| crystal | space group | functional | resistivity times mean free path along worst axis [×10⁻¹⁶ Ω m²] |
|---|---|---|---|
| La<sub>2</sub>MgRh<sub>4</sub>Sb<sub>3</sub> | P-4m2, tetragonal | r2SCAN meta-GGA | 55.1 |
| MnRhPtGa | Pmmm, orthorhombic | r2SCAN meta-GGA | 29.6 |
| Ti6IrGe2 | P-62m | r2SCAN meta-GGA | 35.1 |
| Sr<sub>5</sub>CaZn<sub>6</sub> | Cmmm, orthorhombic | r2SCAN meta-GGA | 18.0 |